r²SCAN+rVV10 gives Na2NpSbTe4 (P2/m, no. 10) a nearest neighbours (Sb–Te) of 3.10 Å, a nearest neighbours (Np–Te) of 3.15 Å and a nearest neighbours (Na–Te) of 3.20 Å.
r²SCAN+rVV10 with HSE06 band edges gives substitutional lithium on the zinc site in ordered Mg0.8Zn0.2Se (R3m, no. 160) (in the growth regime where the defect forms most readily) (remark: further charges may be stable) a formation energy with Fermi level at valence band top (charge 0) of 0.82 eV and a formation energy with Fermi level at valence band top (charge -1) of 1.67 eV.
r²SCAN predicts that monoclinic Ca2Nb2O7 has a strongest Raman line of 75 cm-1, a strongest Raman line percent of area of 9, a strongest Raman line efficiency of 200 ×10⁻⁹ per cm per sr, a total Raman efficiency of 2100 ×10⁻⁹ per cm per sr and a mean electronic permittivity of 4.47.
r²SCAN predicts that the La-Rh-Al compound LaRhAl4 (Cmcm, no. 63) has an absorption of a small sphere in water (400 to 700 nm) of 17 μm²/μm³ and an absorption of a small sphere in water (700 to 1350 nm) of 4.5 μm²/μm³.
PBEsol+DMFT predicts that substitutional bromine on the oxygen site (1-fold site) in barium titanium vanadium oxide (BaTiV2O8) (P-3m1, no. 164) (substitution level 1/24) has a largest lasting moment of a d shell in the paramagnet of 0.830 μB and a largest instantaneous moment of a d shell of 1.614 μB.
r²SCAN gives the Sr-Pd-Ag-Zn compound Sr2Pd3AgZn4 (P-4m2, no. 115) (remark: metallic, and in good metals electrons carry most of the heat) a bulk over shear modulus of 4.16, a longitudinal sound speed of 3.75 km/s, a transverse sound speed of 1.60 km/s, a mean sound speed of 1.81 km/s, a Debye temperature of 198 K and a minimum lattice thermal conductivity of 0.52 W/(m K).
HSE gives the 3d5/2 core orbital of germanium in hexagonal GeSb4Te7 a binding energy from the valence band top of 29.50 eV.
r²SCAN with HSE06 band edges gives substitutional nickel on the indium site in delafossite AgInO2 (R-3m, no. 166) a transition level above valence band (+1/0) of 0.74 eV, a transition level below conduction band (+1/0) of 0.88 eV, a transition level above valence band (0/-1) of 1.21 eV and a transition level below conduction band (0/-1) of 0.41 eV.
DD-RSH-CAM gives hydrogen in an interstitial position in yttrium copper selenide (YCuSe2) (C2/m, no. 12) a transition level above valence band (+1/-1) of 1.17 eV and a transition level below conduction band (+1/-1) of 1.07 eV.
HSE gives α-VO(TeO3) a calculated least direct gap of 2.73 eV and a calculated band gap with spin-orbit coupling of 2.61 eV.
HSE06+SOC gives holes in Li3AlN2 (Ia-3) a highest power factor over relaxation time (300 K) of 36 ×10¹⁰ W/(m K² s), a highest power factor over relaxation time (600 K) of 46 ×10¹⁰ W/(m K² s) and a highest power factor over relaxation time (900 K) of 49 ×10¹⁰ W/(m K² s).
Boltzmann equation in r²SCAN+U predicts that sarcopside-type Ni3(PO4)2 (remark: without scattering by spins) has a ratio of the best direction's lattice thermal conductivity to the worst's at 300 K by the Boltzmann equation in r2SCAN+U of 1.67, a lattice thermal conductivity in r2SCAN+U at 300 K in the worst direction of 6.15 W/(m K) and a mean lattice thermal conductivity at 300 K by the Boltzmann equation in r2SCAN+U of 8.47 W/(m K).